Br2 Cl4 Rb2 Sn1 (I4/mmm, tetragonal); r2SCAN+D3(BJ)-ATM; conventional cell volume: 544.0 Å³; number of atoms in the cell: 18
ScV4N5 (R-3m); r2SCAN; unit cell volume (hexagonal axes, 30 atoms): 268.2 Å³
Hf1 N2 Zr1 (P4/mmm, tetragonal); optB88-vdW; cell volume: 47.95 Å³; number of formula units Z: 1; volume per atom: 11.99 Å³
Ge1 O8 Si1 Sn2 (Cmmm, orthorhombic); PBE; conventional cell volume: 256.2 Å³; number of formula units Z: 2; volume per atom: 10.67 Å³
Ga7YP8 (P3m1); PBEsol; unit cell volume: 338.9 Å³; number of formula units Z: 1
B1 Li2 Pt3 (P4332, cubic); HSE06; conventional cell volume (Z = 4): 311.3 Å³
Br1 H1 O1 Sr1 (P63mc, hexagonal); LAK; unit cell volume (8 atoms): 163.2 Å³
Al1 Pd2 (P63/mmc, hexagonal); BEEF-vdW; volume of the unit cell: 90.66 Å³; number of formula units Z: 2